Compound  Case  Theory  Result
amorphous Si85Al10Mg5 oxide  -  a learned potential  density 2.258 g/cm³; number density 67.78 atoms/nm³; mean coordination of the cations 4.035
cubic MoO6Sr2Zn  spin polarization neglected  DFT (r2SCAN)  density 5.77 g/cm³; cohesive energy 5.36 eV/atom